Simulation summary

| Compound | Space group | System | Method | Remark | Defect formation energy [eV] |
|---|---|---|---|---|---|
| inverse spinel cobalt orthotitanate | Imma | Ti_Co (q = 0) defect (6-fold site), 28-atom cell, from the pure elements | r2SCAN+rVV10 | not the ground state | -4.5 |
| Sc4SbTe3 | Cmmm | Va_Sc (q = 0) defect (next to 1 Sb and 5 Te), 32-atom cell, from the pure elements | DFT (r2SCAN) | - | 0.2 |
| Ba2Pd4AuSn3 | P-4m2 | Va_Sn (q = 0) defect (4-fold site), 40-atom cell, from the pure elements | r2SCAN+SOC | doubtful | 1.4 |
| BaCaLa2Rh | P4/mmm | O_i (q = 0) defect, 30-atom cell, from the pure elements | DFT (r2SCAN) | - | -5.6 |
| K4Hf5O12 | P-3m1 | Va_O (q = 0) defect (3-fold site), 42-atom cell, from the pure elements | hybrid DFT (HSE06) | doubtful: it includes the strain energy of another functional's geometry | 6.4 |
| Ag2InGaTe4 | I-42m | Ga_Ag (q = 0) defect, 32-atom cell, from the pure elements | PET-OMat-S (machine-learned potential) | - | 0.5 |
| Ga7AlTeSe7 | P3m1 | Va_Ga (q = 0) defect (site 4 of 7), 48-atom cell, from the pure elements | PET-OMat-S+D3(BJ) (machine-learned potential) | - | 2.6 |
| Ca2ZnGa3Al4 | P-4m2 | Ga_i (q = 0) defect, 30-atom cell, from the pure elements | hybrid DFT (HSE06) | doubtful: it includes the strain energy of another functional's geometry | 2.4 |
| In2Ga5AlP8 | P3m1 | Va_P (q = 0) defect (site 6 of 8), 48-atom cell, from the pure elements | hybrid DFT (HSE06) | doubtful: it includes the strain energy of another functional's geometry | 3.7 |
| CdHg2S3 | C2 | Va_Hg (q = 0) defect, 24-atom cell, from the pure elements | OFR2 | doubtful: it includes the strain energy of another functional's geometry | 1.9 |
| B4P3Sb | Amm2 | neutral Sb interstitial, 64-atom cell, from the pure elements | SevenNet-l3i5+D3(BJ) (machine-learned potential) | doubtful: a label or description may not fit the structure that was computed | 5.8 |
| B2 RhGa | Pm-3m | neutral Ga vacancy, 32-atom cell, Rh-rich | DFT-PBEsol | - | -0.3 |
| CuMnTe2 | P-4m2 | Cu_i (q = 0) defect, 32-atom cell, from the pure elements | MACE-MPA-0 (machine-learned potential) | - | 0.2 |
| HfCo2Si2 | I4/mmm | Va_Hf (q = 0) defect, Hf-rich | DFT (r2SCAN) | - | 4.0 |
| V2Fe3Ge | P63/mmc | neutral V vacancy, 36-atom cell, from the pure elements | DFT (r2SCAN) | doubtful | 2.2 |
| BeHgS2 | R3m | Va_Hg (q = 0) defect, 28-atom cell, from the pure elements | DFT-PBEsol | - | 1.3 |
| Hg2STe | I-42d | neutral Te-on-Hg antisite, 32-atom cell, from the pure elements | DFT (LDA) | doubtful: it includes the strain energy of another functional's geometry | 1.6 |
| α-yttrium sulfide fluoride | - | Va_S (q = 0) defect, S-rich | DFT (r2SCAN) | - | 3.9 |
| HfAg3 | P4/nmm | Va_Ag (q = 0) defect (site 2 of 3), 32-atom cell, Hf-rich | DFT (r2SCAN) | - | 0.6 |
| U3Ru2NiAl3 | P31m | H_i (q = 0) defect, 27-atom cell, from the pure elements | MACE-MPA-0 (machine-learned potential) | - | -0.1 |
| Mg2LaAg | F-43m | neutral Mg vacancy (next to 4 Ag and 4 Mg), 64-atom cell, from the pure elements | DFT (r2SCAN) | - | 1.7 |
| CaRh3B2 | P6/mmm | neutral B vacancy, B-rich | DFT (r2SCAN) | - | 1.0 |
| Zr2NiP | P21/m | neutral P vacancy, P-rich | DFT (r2SCAN) | - | 4.8 |
| ordered In0.75Al0.25As | P-43m | Va_In (q = 0) defect, In-rich | r2SCAN+rVV10 | - | 4.0 |